{"compound": "MgGe2O5", "space_group": "Cmcm", "method": "r2SCAN", "conventional cell volume (Z = 4) [Å³]": 339.0, "volume per atom [Å³]": 10.59}
{"compound": "InCd2NaSe3S", "space_group": "Cm", "method": "PET-MAD-S 1.6 (machine-learned potential)", "unit-cell volume (16 atoms) [Å³]": 457.3}
{"compound": "LiVOsGe", "space_group": "F-43m", "method": "PET-MAD-S 1.6 (machine-learned potential)", "cell volume V [Å³]": 210.1, "number of atoms in the cell": 16}
{"compound": "NaLaTa2O6", "space_group": "Fm-3m", "method": "optB88-vdW", "cell volume (40 atoms) [Å³]": 519.9}
{"compound": "Pt2ScLaGe2", "space_group": "P-3m1", "method": "r2SCAN", "cell volume [Å³]": 119.3, "number of formula units Z": 1, "volume per atom [Å³]": 19.89}
{"compound": "PdPt2Ir", "space_group": "P4/mmm", "method": "r2SCAN+rVV10", "cell volume [Å³]": 58.99, "number of atoms in the cell": 4}
{"compound": "Zn3AuPd2", "space_group": "P4/mmm", "method": "AM05", "unit-cell volume (6 atoms) [Å³]": 85.10, "volume per atom [Å³]": 14.18}
{"compound": "CaMgTe2", "space_group": "P4/mmm", "method": "TM", "conventional cell volume [Å³]": 116.0, "number of formula units Z": 1, "volume per atom [Å³]": 29.00}
{"compound": "NpCuPb2S5", "space_group": "Cmc21", "method": "r2SCAN", "unit cell volume [Å³]": 849.6, "number of atoms in the cell": 36}
{"compound": "AgZnMgF5", "space_group": "Cmc21", "method": "HSE06", "unit cell volume [Å³]": 417.1, "number of atoms in the cell": 32, "volume per atom [Å³]": 13.03}
{"compound": "YLa3Mg2O8", "space_group": "Amm2", "method": "r2SCAN", "cell volume V [Å³]": 368.0, "number of atoms in the cell": 28}
{"compound": "InLi", "space_group": "Fd-3m", "method": "HSE06", "unit cell volume [Å³]": 316.6, "number of atoms in the cell": 16}
{"compound": "Cd3PbTe4", "space_group": "Cm", "method": "r2SCAN", "unit cell volume [Å³]": 575.1, "number of atoms in the cell": 16}
{"compound": "Heusler SnMnCo2", "method": "LDA", "volume of the unit cell (Z = 4) [Å³]": 199.3}
{"compound": "GaCoTi4", "space_group": "P4/mcc", "method": "r2SCAN", "unit cell volume (12 atoms) [Å³]": 188.8}
{"compound": "Al4Co3Ag", "space_group": "P4/mmm", "method": "r2SCAN", "cell volume V (Z = 1) [Å³]": 99.76}
{"compound": "CuPt3Sc3Ge2", "space_group": "P-62m", "method": "PBEsol", "cell volume (Z = 1) [Å³]": 146.7}
{"compound": "AgCu2Ru", "space_group": "F-43m", "method": "TM", "cell volume V (Z = 4) [Å³]": 218.2}
{"compound": "AgNi2Mg2Gd4", "space_group": "Cmmm", "method": "r2SCAN", "volume of the conventional unit cell [Å³]": 879.1, "number of formula units Z": 4, "volume per atom [Å³]": 24.42}
{"compound": "PTaC2", "space_group": "P3m1", "method": "PBE", "unit cell volume (Z = 2) [Å³]": 116.5, "volume per atom [Å³]": 14.57}
{"compound": "ZrU4N5", "space_group": "I4/m", "method": "r2SCAN", "unit cell volume (Z = 2) [Å³]": 282.6, "volume per atom [Å³]": 14.13}
{"compound": "Sr2Ag2CoO2S2", "space_group": "I4/mmm", "method": "PBEsol", "unit cell volume (18 atoms) [Å³]": 294.5}
{"compound": "Mn4CoMgO8", "space_group": "F222", "method": "PBE+U", "cell volume (Z = 4) [Å³]": 632.8}
{"compound": "BeMg3C2", "space_group": "Pn-3m", "method": "SG4", "unit cell volume [Å³]": 140.6, "number of atoms in the cell": 12}